IrCuAl2 [Fm-3m]
functional: MACE-MPA-0 (machine-learned potential)
shear modulus (Hill average): 40.80 GPa
Young's modulus (Hill average): 114.2 GPa
elastic constant C11: 202.3 GPa
elastic constant C12: 182.8 GPa
elastic constant C44: 94.26 GPa
Poisson's ratio (Hill average): 0.399